* La3RhAg (space group No. 63): r2SCAN meta-GGA bulk modulus 44 GPa
* MgCdO2 (space group I-42d): r2SCAN meta-GGA bulk modulus 115 GPa
* La2Rh3Ir3B4 (space group No. 10): r2SCAN meta-GGA bulk modulus 225 GPa
* Sr2AgInP2H2 (space group No. 115): r2SCAN meta-GGA bulk modulus 50 GPa
* RhTi2Se4 (space group No. 12): r2SCAN meta-GGA bulk modulus 91 GPa
* La6Pt4CuAuIn6 (space group P-62m): PET-MAD-S 1.6 (machine-learned potential) bulk modulus 77 GPa
* Ni2GeSb (space group P-6m2): DFT (PBEsol) bulk modulus 144 GPa
* TiMnAlGa (space group No. 139): DFT (PBEsol) bulk modulus 133 GPa
* Hf2AsTe2 (space group No. 166): r2SCAN+rVV10 bulk modulus 43 GPa
* Cs2KMnF6 (space group No. 139): r2SCAN+U bulk modulus 39 GPa
* rock-salt NaCl (space group Fm-3m): HSE06+D3 bulk modulus 30 GPa; vs measured: bulk modulus 24 GPa (rock salt)
* NaCuS2 (space group No. 58): r2SCAN+rVV10 bulk modulus 40 GPa